DFT results

Calculations on FeCrVGe [F$\bar{4}$3m, #216] with r2SCAN yield a wavelength of the dip in reflectivity of 460 nm and a reflectivity at the dip wavelength of 58 %.
With r2SCAN, we obtain for Al$_3$Au$_2$NiZr$_2$Hf [Amm2, #38] a wavelength of the dip in reflectivity of 520 nm and a reflectivity at the dip wavelength of 49 %.